{"formula": "KCsTe", "sg": "F-43m, No. 216", "xc": "PET-OMat-S+D3(BJ) (machine-learned potential)", "unit-cell volume [Å³]": 620.4, "number of atoms in the cell": 12, "volume per atom [Å³]": 51.70}
{"formula": "GaInLi2Se4", "sg": "I-42m, No. 121", "xc": "DFT (PBEsol)", "conventional cell volume [Å³]": 372.6, "number of formula units Z": 2, "volume per atom [Å³]": 23.29}